crystal & symmetry & system & theory & long-wavelength refractive index (HSE06-IPA) & static-limit birefringence Δn(0) at the HSE06 independent-particle level \\
\hline
rhombohedral Au1 La1 O2 & R3̄m & wavelength: 193 & HSE06 with independent particles, at long wavelengths & 2.09 & 0.051 \\